When NbV2Sn (space group Ama2) is calculated with PET-MAD-S 1.6 (machine-learned potential), the formation energy is -0.11 eV per atom.

When AgVTeO6 (space group P-31c) is calculated with r2SCAN, the magnetic moment is 0.00 μB per atom.

When holes in the valence band of GaAl3N4 (space group Cm) is calculated with HSE06 + SOC, the highest power factor over relaxation time (with a coefficient of at least 100 microvolt per K, 300 K) is 12 ×10¹⁰ W/(m K² s).

When SrCaCu2O4 (space group I4/mmm) is calculated with r2SCAN, the Neel temperature is 208 K, the mean field temperature is 352 K, the Curie Weiss temperature is -366 K, the magnon bandwidth is 564 meV, the fastest magnon speed is 150 km/s and the slowest magnon speed is 34 km/s.

We ran r2SCAN on a (110)-oriented Zr2CoNi surface (space group Fm-3m) and found that its surface energy is 1.73 J/m².

When Ca2ZnP2 (space group P6_3/mmc) is calculated with r2SCAN, the mean Bader charge (Ca) is 1.43 e, the mean Bader charge (Zn) is 0.43 e and the mean Bader charge (P) is -1.64 e.

When Ba3Fe2ZrO8 (space group P-3m1) is calculated with r2SCAN+U (remark: has imaginary modes), the most imaginary phonon frequency is -106 cm-1, the highest phonon frequency is 821 cm-1 and the highest longitudinal phonon frequency at gamma is 812 cm-1.

When Sc8MnAl2 (space group Immm) is calculated with r2SCAN, the field gradient Vzz (Mn) is -5.54 ×10²¹ V/m², the field gradient's asymmetry (Mn) is 0.98, the quadrupole coupling size (Mn) is 44.2 MHz, the highest NQR line (Mn) is 11.7 MHz, the field gradient Vzz (Al) is -0.86 ×10²¹ V/m² and the field gradient's asymmetry (Al) is 0.88.

We ran r2SCAN on Sr2MgPt4Zn3 (space group P-4m2) and found that its electrons per atom (filled shells, Pt 5d) is 9.4, its band centre from the Fermi level (filled shells, Pt 5d) is -3.11 eV, its electrons per atom (filled shells, Zn 3d) is 10 and its band centre from the Fermi level (filled shells, Zn 3d) is -7.26 eV.

When LaHfN2 (space group R-3m) is calculated with r2SCAN, the plasma frequency is 5.29 eV, the rms Fermi velocity is 7.57 ×10⁵ m/s, the resistivity times mean free path is 13.8 ×10⁻¹⁶ Ω m², the lowest plasma frequency is 4.56 eV, the highest plasma frequency is 5.62 eV and the resistivity times mean free path along best axis is 12.4 ×10⁻¹⁶ Ω m².

We ran r2SCAN+rVV10 on AgInSe2 (space group P3m1) and found that its states at the Fermi level per eV per atom of its element (Ag 4d) is 0.16, its states at the Fermi level per eV per atom of its element (In 5s) is 0.052, its states at the Fermi level per eV per atom of its element (In 5p) is 0.040 and its states at the Fermi level per eV per atom of its element (Se 4p) is 0.22.

When Cd2Y6Ga3Si (space group I4mm) is calculated with HSE12+SOC, the volume is 23.6 Å³ per atom.

We ran HSE03 on RhNiZn2 (space group P4/mmm) and found that its lowest optical phonon at the zone centre (negative if imaginary) is 93.63 cm⁻¹.

When Y16Hf15Sb16 (space group I-42m) (spin-restricted) is calculated with r2SCAN, the theoretical band gap is 0.00 eV.

We ran r2SCAN+rVV10 and r2SCAN on C6H6CaCl2N2O (space group Pc) and found that its elastic constant (C46) is -2.8 GPa.

When BaMn(SO4)2 (space group R-3) is calculated with r2SCAN+U, the effective density of valence states at 300 K is 3.7e+20 per cm³, the distance to the next valence band of its spin is 0.10 eV and the distance to the valence top of the other spin is 1.29 eV.